First-principles data

compound & space group & functional & result \\
\hline
tetragonal Mn-V-Pt-Ni compound Mn$_2$V$_3$Pt$_2$Ni$_3$ & P4/mmm, tetragonal & PET-OMat-S (machine-learned potential) & cell volume 128.9 Å³; number of formula units Z 1; volume per atom 12.89 Å³ \\
tetragonal F4 H2 K1 Tl1 & I422, tetragonal & DFT-PBEsol & cell volume 230.8 Å³; number of atoms in the cell 16 \\